{"formula": "MgCu3Zn2", "sg": "P63/mmc", "xc": "r2SCAN", "unit cell volume (12 atoms) [Å³]": 163.1, "volume per atom [Å³]": 13.59}